Ge3Pt8Si (space group No. 25); DFT (r2SCAN); unit cell volume 187.4 Å³; number of formula units Z 1
CdSTe2Zn2 (space group No. 119); PET-OMAD-S (machine-learned potential); cell volume 320.2 Å³; number of formula units Z 2
lithium platinum hydride LiPtH2 (space group No. 141); DFT (r2SCAN); unit-cell volume 133.8 Å³; number of atoms in the cell 16; volume per atom 8.360 Å³
SrSO4·H2O (space group P32); r2SCAN+rVV10; unit cell volume 303.2 Å³; number of formula units Z 3; volume per atom 11.23 Å³
Cd5S2Se2Te (space group No. 119); r2SCAN+D3(BJ); unit cell volume 561.9 Å³; number of atoms in the cell 20
hafnium scandium arsenide HfSc7As4 (space group No. 121); SevenNet-0 (machine-learned potential); unit cell volume 491.6 Å³; number of atoms in the cell 24
C12H4N2O2 (space group No. 2); rVV10; unit cell volume (40 atoms) 431.1 Å³
Sb3Se2 (space group R-3m); DFT-LDA; volume of the unit cell (hexagonal axes, 15 atoms) 395.8 Å³
thallous thiocarbonate (space group No. 63); r2SCAN+rVV10; unit cell volume 595.0 Å³; number of formula units Z 4
GaAl2P3 (space group P3m1); PET-OMAD-S+D3(BJ) (machine-learned potential); unit cell volume 119.0 Å³; number of formula units Z 1
Sc2Se (space group I4/mmm); rMS-RPBEl; unit cell volume 240.3 Å³; number of formula units Z 4; volume per atom 20.02 Å³
LaNaO4Si (space group No. 62); hybrid DFT (HSE06); volume of the conventional unit cell (28 atoms) 409.9 Å³
intermetallic La3ZnSn2 (space group No. 62); DFT (r2SCAN); unit cell volume (24 atoms) 744.5 Å³
NbMo3S8 (space group Imm2); PBE+D3(BJ); unit cell volume (24 atoms) 421.1 Å³
Ti3ZnC2 (space group P63/mmc); DFT (r2SCAN); conventional cell volume 150.7 Å³; number of formula units Z 2; volume per atom 12.56 Å³
Si2O3(OH)2·3H2O (space group No. 1); r2SCAN+rVV10; cell volume V 190.4 Å³; number of formula units Z 1